Calculated properties

According to r2SCAN+rVV10, NaAg2TaS4 (space group I-42m) has a calculated least direct gap of 1.68 eV and a calculated band gap with spin-orbit coupling of 1.47 eV.

At the HSE06 level, monoclinic Na2MnCr2Se6 (space group No. 12) shows a calculated least direct gap of 0.59 eV.

According to HSE06, trigonal RbCdAsF6 (space group No. 149) has a calculated least direct gap of 5.67 eV and a calculated band gap with spin-orbit coupling of 5.60 eV.

According to HSE06, NiMnO2F2 (space group P2/c) has a calculated least direct gap of 3.57 eV.

At the HSE06 level, monoclinic manganese thiophosphate (space group No. 14) shows a calculated least direct gap of 3.40 eV. Experiment gives MnPS3 (monoclinic, C2/m) a band gap of 3.0 eV.

At the r2SCANh level, tetragonal SrMg3SiN4 (space group No. 88) (at the r2SCAN geometry) shows a calculated least direct gap of 4.17 eV.

According to HSE06, trigonal Rb3MnGe2Br9 (space group No. 164) has a calculated least direct gap of 2.55 eV.

At the r2SCAN+rVV10 level, monoclinic TaOI2Cl (space group No. 12) shows a calculated least direct gap of 1.34 eV and a calculated band gap with spin-orbit coupling of 1.24 eV.

According to HSE06, monoclinic Mn3Ga2Cl8 (space group No. 12) has a calculated least direct gap of 4.46 eV.

According to r2SCAN+U+rVV10, monoclinic PbMnH2Cl8 (space group No. 12) has a calculated least direct gap of 1.04 eV and a calculated band gap with spin-orbit coupling of 1.01 eV.

According to HSE06+D3, Be3ZnPo4 (space group Pmn21) has a calculated least direct gap of 2.09 eV, a calculated band gap with spin-orbit coupling of 1.13 eV and a density of 7.68 g/cm³.

At the r2SCANh level, orthorhombic Sr5As2O2 (space group No. 46) shows a calculated least direct gap of 2.11 eV, a calculated band gap with spin-orbit coupling of 1.97 eV, a density of 4.27 g/cm³ and an energy above competing phases of 44 meV/atom.

According to HSE06, cubic Zn4B6O13 (space group No. 217) has a calculated least direct gap of 5.66 eV and a calculated band gap with spin-orbit coupling of 5.48 eV. As measured, Zn4B6O13 (I-43m) has a band gap of 5.8 eV.

At the HSE06 level, Rb2KCdH5 (space group I4/mcm) shows a calculated least direct gap of 4.18 eV and a calculated band gap with spin-orbit coupling of 4.18 eV.

At the HSE06 level, orthorhombic KNaTiS3 (space group No. 63) shows a calculated least direct gap of 2.30 eV and a calculated band gap with spin-orbit coupling of 2.24 eV.

According to r2SCAN+U+rVV10, monoclinic MnGaBrCl4 (space group No. 12) has a calculated least direct gap of 3.66 eV.